When FeCo3 (space group P4/mmm) is calculated with DFT-PBEsol, the total magnetization per formula unit is 7.16 μ_B.
We ran DFT-r2SCAN on Cu2CoTe3 (space group C2/m) and found that its magnetic moment per formula unit is 0.00 μB.